tetragonal SrCrO4 (I4_1/a), Li_Sr defect | HSE06 | E(+/−) - E_VBM: 1.19 eV | E_CBM - E(+/−): 2.66 eV
orthorhombic WNiPd (Cmcm) | r2SCAN | mean atoms-in-molecules (AIM) charge on W: 0.75 e | mean atoms-in-molecules (AIM) charge on Ni: -0.35 e | mean atoms-in-molecules (AIM) charge on Pd: -0.40 e
triclinic ZnSb2O3Br2 (P-1) | r2SCAN+rVV10 | average volume per atom: 21 A^3/atom
rhombohedral Ba4SrSn5O15 (R-3m), V_O defect, Wyckoff site 9e at 0.5, 0, 0, growth conditions giving the lowest defect formation energy | r2SCAN with HSE06 band edges (remark: further charges may be stable; The perfect crystal gains by a distortion that a defect or a carrier set off in another calculation, so it is probably unstable at 0 K, and these numbers are for the undistorted form) | defect formation energy E^f for a mid-gap Fermi level: -1.23 eV
cubic CrPd3H (Pm-3m) | r2SCAN | orbital-resolved DOS at EF for Cr 3d (eV⁻¹ per Cr atom): 1.41 | orbital-resolved DOS at EF for Pd 4d (eV⁻¹ per Pd atom): 0.39 | orbital-resolved DOS at EF for H 1s (eV⁻¹ per H atom): 0.031
chalcopyrite CuGaS2 (I-42d) | r2SCAN (remark: signs depend on the cell's orientation) | second-order nonlinear coefficient d14: 14.4 pm/V
monoclinic Zn2Pb2Bi3As (C2) | r2SCAN (remark: without LO-TO splitting) | highest Γ-point phonon frequency: 229 cm^-1
orthorhombic Ni6Cu5Zn (Immm) | r2SCAN+SOC | spin magnetization μ₀M: 0.14 T
tetragonal Ca2MgAg3Sn4 (P-4m2) | r2SCAN | bulk modulus K: 58 GPa
Mg2IrSn (P63/mmc), (10-10) surface | r2SCAN | work function φ: 4.0 eV
(110) tetragonal ZrTi4Fe5 surface (P4/mmm), film thickness 6.3 Å | EAM (force field) | surface energy: 1.9 J m-2
orthorhombic B3AlSb4 (Amm2) | PET-OMat-S (machine-learned potential) | G_VRH: 47.47 GPa | Young's modulus E in the Hill approximation: 117.4 GPa | νH: 0.237 | empirical Vickers hardness estimate: 7.167 GPa | longitudinal wave speed cL in a polycrystal: 5.090 km/s | polycrystalline shear wave velocity: 2.988 km/s
monoclinic Sn6Te3SeS2 (C2/m) | r2SCAN+rVV10 | bulk modulus K: 51 GPa
tetragonal Ti3B2 (P4/mbm), cell parameters taken from V3B2 | HSE06 | electronic density of states near the Fermi level (within about 0.2 eV): 0.676 states/eV per atom
rhombohedral Sc4PdAgZn2 (R-3m) | r2SCAN | plasma energy ħω_p: 4.76 eV | r.m.s. Fermi speed: 5.12 ×10⁵ m/s | ρ·λ: 11.4 ×10⁻¹⁶ Ω m² | min. plasma freq.: 4.68 eV | highest plasma frequency ωp in any direction: 4.80 eV | ρλ product along the best axis: 11.3 ×10⁻¹⁶ Ω m²
tetragonal Ga2Te3 (I4_1md), temperature: 300 K | r2SCAN+rVV10 | lattice thermal conductivity κL: 1.3 W/m-K | lattice thermal conductivity κ_pure of isotopically pure material: 1.3 W/m-K | phonon thermal conductivity for a grain size of 100 nm: 0.88 W/m-K | lattice component of thermal diffusivity: 1.2 mm²/s | volumetric specific heat at constant volume: 1.15 MJ/(m³ K) | heat-capacity-weighted anharmonic phonon linewidth as a percentage of frequency: 2.2; vs expt.: Ga2Te3 (defect zinc-blende, F-43m): thermal conductivity = 0.5 W/(m K) (polycrystal, approximate, sintered pellet with in-plane vacancies, nearly temperature independent)